According to r2SCAN+rVV10, LaAlO3 (10−14) with a Pb (111) overlayer has an interlayer distance at the interface of 2.51 Å. According to r2SCAN+rVV10, Co(0001) on BN(110) (zinc blende structure) has an interlayer distance at the interface of 1.81 Å. According to r2SCAN+rVV10, WSi2 (101) with a Re (0001) overlayer has an interlayer distance at the interface of 1.89 Å. According to r2SCAN+rVV10, 4H-structured SiC (10−10) with an Au (111) overlayer has an interlayer distance at the interface of 1.78 Å. According to r2SCAN+rVV10, Ca-terminated CaSnO3 (010) with a Tl (0001) overlayer has an interlayer distance at the interface of 2.79 Å. At the r2SCAN+rVV10 level, NaF (001) with a Cu (111) overlayer shows an interlayer distance at the interface of 2.64 Å. According to r2SCAN+rVV10, Si2N2O (110) with a Pd (111) overlayer has an interlayer distance at the interface of 1.81 Å. According to r2SCAN+rVV10, La2SiO5 (−101) with a Mo (110) overlayer has an interlayer distance at the interface of 1.71 Å. According to r2SCAN+rVV10, Nb(110) on BeAl2O4(101) (olivine structure) has an interlayer distance at the interface of 1.67 Å. According to r2SCAN+rVV10, rock salt-structured TaN (001) with an Ag (001) overlayer has an interlayer distance at the interface of 2.44 Å. At the r2SCAN+rVV10 level, the NbN (100)/GeSe monolayer junction (remark: the sheet didn't stay whole) shows an equilibrium interlayer distance deq of 2.84 Å and a contact work function of 3.18 eV. At the r2SCAN+rVV10 level, corundum-structured Al2O3 (01−12) with a Rh (001) overlayer shows an interlayer distance at the interface of 1.99 Å. At the r2SCAN+rVV10 level, polar orthorhombic hafnia-structured ZrO2 (110) with a Mo (110) overlayer shows an interlayer distance at the interface of 1.66 Å. At the r2SCAN+rVV10 level, β-silicon nitride-structured Si3N4 (10−10) with a NiAl (110) overlayer shows an interlayer distance at the interface of 1.96 Å. According to r2SCAN+rVV10, Co(0001) on C(110) (diamond structure) has an interlayer distance at the interface of 1.83 Å. According to r2SCAN+rVV10, SrO (001) with an In (101) overlayer has an interlayer distance at the interface of 2.90 Å. At the r2SCAN+rVV10 level, Al2SiO5 (101) with a Pt (111) overlayer shows an interlayer distance at the interface of 1.79 Å. According to r2SCAN+rVV10, monolayer SnS2 on TaN(100) (remark: the sheet didn't stay whole) has an equilibrium interlayer distance deq of 2.352 Å and a contact work function of 3.128 eV. According to r2SCAN+rVV10, WSi2 (001) with a Ru (0001) overlayer has an interlayer distance at the interface of 1.89 Å. At the r2SCAN+rVV10 level, NaCl (110) with a Nb (110) overlayer shows an interlayer distance at the interface of 2.11 Å. At the r2SCAN+rVV10 level, MgGa2O4 (001) with a Re (0001) overlayer shows an interlayer distance at the interface of 2.31 Å. According to r2SCAN+rVV10, NaF (001) with an Ag (001) overlayer has an interlayer distance at the interface of 2.98 Å. At the r2SCAN+rVV10 level, monolayer GaTe on IrTe2 shows an equilibrium interlayer distance deq of 3.50 Å and a contact work function of 5.11 eV. According to r2SCAN+rVV10, La(111) on YOF(0001) (rhombohedral oxyfluoride structure) has an interlayer distance at the interface of 2.50 Å. At the r2SCAN+rVV10 level, rock salt-structured TaN (110) with a Cr (110) overlayer shows an interlayer distance at the interface of 1.81 Å. According to r2SCAN+rVV10, zinc blende-structured SiC (110) with a Bi (0001) overlayer has an interlayer distance at the interface of 1.73 Å. According to r2SCAN+rVV10, TiO2-terminated BaTiO3 (001) with a Ce (001) overlayer has an interlayer distance at the interface of 2.04 Å. According to r2SCAN+rVV10, ZrO2-terminated BaZrO3 (001) with a TiAl (101) overlayer has an interlayer distance at the interface of 1.55 Å. According to r2SCAN+rVV10, Cr(110) on Sr-ended SrHfO3(010) (orthorhombic perovskite structure) has an interlayer distance at the interface of 2.40 Å. According to r2SCAN+rVV10, baddeleyite-structured HfO2 (111) with a Pd (001) overlayer has an interlayer distance at the interface of 1.58 Å. At the r2SCAN+rVV10 level, WO3 (010) with a Pd (111) overlayer shows an interlayer distance at the interface of 1.74 Å. According to r2SCAN+rVV10, tetragonal zirconia-structured HfO2 (001) with a CuPd (110) overlayer has an interlayer distance at the interface of 1.97 Å.